Calculated properties

At the PET-OMat-S+D3(BJ) (machine-learned potential) level, rock-salt MgSe (Fm-3m) shows a cell volume (8 atoms) of 159.6 Å³.
At the r2SCAN meta-GGA level, Fe6ZnInN2 (R-3m) shows a cell volume (hexagonal axes) of 348.6 Å³, a number of formula units Z of 3 and a volume per atom of 11.62 Å³.
At the r2SCAN meta-GGA level, Na2TiN2 (P-3m1) shows a cell volume (Z = 1) of 74.87 Å³.
At the r2SCAN+U level, PbMn(PO4)2 (C2/m) shows a cell volume of 298.3 Å³, a number of formula units Z of 2 and a volume per atom of 12.43 Å³.
At the HSE12s level, ordered IrSi0.5Ge1.5 (Pm) shows a cell volume (6 atoms) of 98.70 Å³.
According to r2SCAN+rVV10, BaWC2 (P1) has a cell volume of 626.6 Å³ and a number of atoms in the cell of 32.
According to DFT (PBEsol), corundum-type titanium(III) oxide (R-3c) has a cell volume (hexagonal axes, Z = 6) of 305.2 Å³.
According to r2SCAN meta-GGA, Ba2ScO4 (I4/mmm) has a cell volume (14 atoms) of 231.2 Å³.
At the PBE+D3 level, Na2Ag2SeTe (P4mm) shows a cell volume of 140.4 Å³ and a number of formula units Z of 1.
At the AM05 level, ordered SnS0.5Se0.5 (R-3m) shows a cell volume (hexagonal axes) of 301.7 Å³ and a number of atoms in the cell of 12.
According to rMS-RPBEl, Pd2Ga3 (P-3m1) has a cell volume of 81.31 Å³ and a number of atoms in the cell of 5.
At the DFT (PBE) level, GaAlO3 (R-3c) shows a cell volume (hexagonal axes) of 286.9 Å³, a number of formula units Z of 6 and a volume per atom of 9.563 Å³.
At the rVV10 level, C5H5N3O (P-1) shows a cell volume (28 atoms) of 261.5 Å³.
According to r2SCAN+rVV10, FrPH2 (Pmmn) has a cell volume (Z = 2) of 216.1 Å³.
At the PET-OMat-S (machine-learned potential) level, NaZn2Ga2 (I4/mmm) shows a cell volume (10 atoms) of 195.3 Å³ and a volume per atom of 19.53 Å³.
According to MACE-MPA-0 (machine-learned potential), ordered Al0.4Ga0.6As (R3m) has a cell volume (hexagonal axes) of 705.7 Å³ and a number of atoms in the cell of 30.
According to DFT-LDA, BaZn2Ge2 (I4/mmm) has a cell volume (Z = 2) of 202.5 Å³ and a volume per atom of 20.25 Å³.
At the HSE06 hybrid DFT level, Lu6WO12 (R-3) shows a cell volume (hexagonal axes) of 733.6 Å³ and a number of atoms in the cell of 57.
At the PET-OMat-S (machine-learned potential) level, Au2Ga3AlP6 (Cm) shows a cell volume of 502.8 Å³ and a number of formula units Z of 2.
According to r2SCAN meta-GGA, Mg4NiRhCo2Sb4 (I222) has a cell volume of 447.9 Å³ and a number of atoms in the cell of 24.
At the r2SCAN+rVV10 level, PtNi (R-3m) shows a cell volume (hexagonal axes, Z = 3) of 79.37 Å³.
According to r2SCAN meta-GGA, antiperovskite Sr3PbO (Pm-3m) has a cell volume (5 atoms) of 138.0 Å³.
According to r2SCAN meta-GGA, sodium hydride (Fm-3m) has a cell volume of 110.1 Å³ and a number of atoms in the cell of 8.
According to r2SCAN meta-GGA, Ti4BBi (P21/m) has a cell volume of 197.2 Å³ and a number of formula units Z of 2.
According to PET-OMAD-S (machine-learned potential), HfPtGe2 (Pmn21) has a cell volume (8 atoms) of 140.3 Å³.
At the MACE-MPA-0 (machine-learned potential) level, ordered AlP0.5Sb0.5 (P-4m2) shows a cell volume of 98.99 Å³, a number of atoms in the cell of 4 and a volume per atom of 24.75 Å³.
According to TM, ordered In0.75Al0.25P0.25As0.75 (R3m) has a cell volume (hexagonal axes) of 623.2 Å³ and a number of atoms in the cell of 24.
According to DFT (PBEsol), In (Im-3m) has a cell volume (2 atoms) of 51.67 Å³.
At the DFT-LDA level, CuBiTe2 (R-3m) shows a cell volume (hexagonal axes, Z = 3) of 306.1 Å³.
At the r2SCAN meta-GGA level, TiVNi2Si4 (I4/mmm) shows a cell volume of 193.9 Å³ and a number of formula units Z of 2.
At the DFT (PBEsol) level, Si4GeC3 (P-43m) shows a cell volume (8 atoms) of 100.7 Å³ and a volume per atom of 12.59 Å³.
At the r2SCAN meta-GGA level, Sc3Co2Zn (P4/mmm) (remark: not the ground state; doubtful) shows a cell volume (6 atoms) of 96.67 Å³.